First-principles data

Q: What does the study of a defect (r²SCAN, against HSE06's band edges, with one trapped carrier's self-interaction removed) give for a Na interstitial in weberite-type La3TaO7 (Cmcm)?
A: The defect formation energy E_f (EF at midgap, most favorable chemical potentials) is -1.06 eV and the ΔEf of the interstitial (EF at mid-gap, μ of the pure element) is -1.17 eV.

Q: What does r²SCAN give for CmCl3 (P63/m)?
A: The magnetic moment is 1.75 μB per atom.

Task: estimate the r²SCAN result for La2CeCuS5 (Cmc21).
Answer: magnetic moment 0.10 μB per atom

Q: What does HSE06 give for the (001) surface of Ti5Co6Cu (Immm) (18.1 Å film)?
A: The electronic DOS in a window of about ±0.2 eV centered on the Fermi energy is 0.465 states/eV per atom.

Q: What does r²SCAN give for AgScV2O7 (C2)?
A: The electron effective mass along a direction 14° from [100] is 1.7 m_e, the me* at 14° from the ab-plane normal is 2.7 m_e and the effective electron mass in the b direction is 18 m_e.

Q: What does r²SCAN+rVV10 give for CuUBr6 (C2)?
A: The μ_0M_s is 0.047 T.

Q: What does rev-vdW-DF2 give for Ta4TeS7 (R3m)?
A: The mean atomic volume is 20.5 Å3/atom.

Q: What does r²SCAN give for AlSiCN (P3m1) (+2.4% biaxial strain in the (0001) plane) (remark: without LO-TO splitting)?
A: The highest-frequency Γ mode without LO–TO splitting is 774 cm^-1.

Q: What does PET-MAD-S 1.6 (machine-learned potential) give for NaLiMg2I6 (Cm) (remark: without LO-TO splitting)?
A: The highest-frequency Γ mode without LO–TO splitting is 290 cm^-1.

Q: What does r²SCAN give for Sc7Mg2Co2 (Imm2)?
A: The T_Curie is 190 K, the mean-field transition temperature TMF is 323 K, the TCW is 323 K and the energy span of the magnon dispersion is 284 meV.

Task: estimate the r²SCAN+SOC result for TaAu (Cmme).
Answer: electronic DOS in a window of about ±0.2 eV centered on the Fermi energy 0.685 states/eV per atom and average vF 4.878 10⁵ m/s

Q: What does CHGNet 0.3.0 (machine-learned potential) give for Ti6Y2N (P-3m1) (at 1.5 GPa)?
A: The mean atomic volume is 18.0 Å3/atom.

Q: What does r²SCAN give for KLi4Ag3F12 (Im-3)?
A: The electric field gradient Vzz at K is 0.00 ×10²¹ V/m², the electric field gradient Vzz at Li is 0.03 ×10²¹ V/m², the electric field gradient Vzz at Ag is -14.1 ×10²¹ V/m², the EFG asymmetry (Ag) is 0.07, the electric field gradient Vzz at F is 12.8 ×10²¹ V/m² and the EFG asymmetry (F) is 0.18.

Task: estimate the r²SCAN+rVV10 shifted to the HSE06 gap result for AlPSe (P21/m).
Answer: RI (long-wavelength limit) 2.46, ion-clamped dielectric constant 6.07, real part of the complex refractive index at 589 nm 2.61, long-wavelength birefringence 0.283, birefringence at 589 nm 0.355 and E_onset (direct absorption, α = 1/μm) 2.76 eV

Task: estimate the r²SCAN result for Sr2RhAg (Amm2).
Answer: imaginary dielectric function ε2 (interband only) at 0.5 eV 47, imaginary dielectric function ε2 (interband only) at 0.75 eV 41, imaginary dielectric function ε2 (interband only) at 1 eV 29, imaginary dielectric function ε2 (interband only) at 1.25 eV 20, imaginary dielectric function ε2 (interband only) at 1.5 eV 20 and imaginary dielectric function ε2 (interband only) at 2 eV 15

Task: estimate the r²SCAN+U+rVV10 result for Fe3Sb2O4Br4 (Cmce).
Answer: energy above the hull (EAH) 0.0 meV/atom, ρ 4.68 g/cm³ and ΔEf with SOC -1.216 eV/atom